Compound & Symmetry & Method & Result \\
\hline
TaAlSr2O6 & P4/mmm, no. 123 & PET-MAD-S 1.6 (machine-learned potential) & cell volume (Z = 1) 119.8 Å³ \\
Ta2O3F4 & P4/m, no. 83 & r2SCAN & unit cell volume (18 atoms) 302.2 Å³ \\
Ba2STe & P4/nmm, no. 129 & PBEsol+D3(BJ) & cell volume 313.6 Å³; number of formula units Z 2; volume per atom 39.20 Å³ \\
TaNbMo2P4 & Amm2 & r2SCAN & cell volume 242.3 Å³; number of formula units Z 2 \\
K2Sb4S7 & C2/c, no. 15 & r²SCAN+rVV10 & cell volume (Z = 4) 1399 Å³ \\
Ge2BiSbSe6 & R3, no. 146 & optPBE-vdW & unit cell volume (hexagonal axes, Z = 3) 867.3 Å³ \\
NbTiCa2O6 & P4/mmm, no. 123 & PBE & unit cell volume 124.1 Å³; number of formula units Z 1 \\
Ta2LaNaO7 & I-4m2, no. 119 & r2SCAN & volume of the conventional unit cell (Z = 2) 323.0 Å³ \\